* Be2(BO3)F (R-3c), (0001) surface, ending in half a plane of F over Be, from the bulk band edges: DFT-r2SCAN surface electron affinity (EA) 3.40 eV
* Rh<sub>4</sub>BeSi<sub>2</sub> (No. 123): DFT-r2SCAN DOS at the Fermi level 0.28 per eV per atom
* Al<sub>2</sub>TeO<sub>6</sub> (No. 58): DFT-r2SCAN V<sub>zz</sub>(Al) 1.12 ×10²¹ V/m², asymmetry parameter of the electric field gradient at Al 0.48, modulus of the aluminum nuclear quadrupole coupling e²Qq/h 3.95 MHz, highest NQR transition frequency for Al 1.14 MHz, V<sub>zz</sub>(Te) -9.93 ×10²¹ V/m², asymmetry parameter of the electric field gradient at Te 0.37
* Cs<sub>2</sub>CaCuBr<sub>5</sub> (No. 36): r²SCAN+rVV10 energy separation between the two highest valence bands 0.00 eV
* TiV<sub>2</sub>B (No. 63): DFT-r2SCAN Re(ε) at 633 nm 3.6, imaginary relative permittivity (2nk) at 633 nm 26
* PaTcIn (C2/m): DFT-r2SCAN average Bader charge of Pa 1.18 e, average Bader charge of Tc -0.93 e, average Bader charge of In -0.25 e
* Sr<sub>2</sub>Pt<sub>2</sub>Ga (No. 15): DFT-r2SCAN 44 component of the elastic stiffness tensor in Voigt notation 30.2 GPa, 55 component of the elastic stiffness tensor in Voigt notation 39.3 GPa, 66 component of the elastic stiffness tensor in Voigt notation 38.4 GPa, 15 component of the elastic stiffness tensor in Voigt notation -9.0 GPa, 25 component of the elastic stiffness tensor in Voigt notation 2.8 GPa, 35 component of the elastic stiffness tensor in Voigt notation -9.7 GPa
* Cu<sub>3</sub>SbS<sub>4</sub> (No. 31): DFT-HSE06 calculated direct gap E<sub>g</sub>^dir 0.48 eV, calculated band gap in the presence of spin-orbit coupling 0.48 eV, calculated direct band gap with SOC 0.48 eV; vs observed: Cu3SbS4 (famatinite, I-42m): band gap = 0.74 eV (298 K)
* orthorhombic magnesium germanium nitride (No. 33), temperature: 300, grain: 20, mass of: Ge, mass: 28.1: Boltzmann equation in r²SCAN, with Ge's mass set to 28.1 share of κ<sub>lat</sub> due to interband phonon tunnelling at 300 K (r2SCAN, Boltzmann equation, mass substitution on one element) 0.48 %, Γ<sub>4ph</sub>/Γ<sub>total</sub> of heat-carrying phonons at 300 K (r2SCAN, BTE, mass of one element changed) 2.2 %, κ-weighted median phonon MFP at 300 K with mass substitution on one element (Boltzmann transport, r2SCAN meta-GGA) 221.6 nm, lattice thermal conductivity along the a axis at 300 K from the Boltzmann transport equation in r2SCAN with the atomic mass of one element changed 76.49 W/(m·K), b-direction κ<sub>ph</sub> at 300 K from the Peierls–Boltzmann equation at the r²SCAN level, with one element assigned a different atomic mass 76.67 W/(m·K), c-axis lattice thermal conductivity at 300 K from the Boltzmann transport equation in r2SCAN with the atomic mass of one element altered 78.52 W/(m·K)
* monoclinic ZrO2 (P21/c), N on O's site next to a vacancy of O: DFT-HSE06 (remark: at or just beyond a band edge in HSE06) (-/2-) double acceptor level above the valence band 5.21 eV, (-/2-) double acceptor level below the conduction band -0.01 eV
* Rb<sub>4</sub>ThMo<sub>4</sub>O<sub>16</sub> (No. 15): r²SCAN shifted to the HSE06 gap refractive index n along [100] at λ = 589 nm 1.89, index of refraction for b-polarized light (589 nm) 1.90, index of refraction at 589 nm for light polarized perpendicular to the ab-plane 1.91
* zinc-blende gallium monoarsenide (No. 216): DFT-r2SCAN position of the strongest Raman peak 265 cm⁻¹, percentage share of the strongest Raman line in the spectrum's area 100, Raman scattering efficiency of the most intense mode 5000 ×10⁻⁹ per cm per sr, Raman efficiency summed over all modes 5000 ×10⁻⁹ per cm per sr, ⟨ε<sub>∞</sub>⟩ 11.63; vs observed: electronic permittivity = 10.9 (cubic)